C12H16I3KMnO15 (P1, triclinic) by r2SCAN+U+rVV10 → cell volume (48 atoms) 560.6 Å³
BaZnBe2(BO3)2F2 (P-3, trigonal) by HSE06 hybrid DFT → unit cell volume 142.2 Å³, number of atoms in the cell 14, volume per atom 10.16 Å³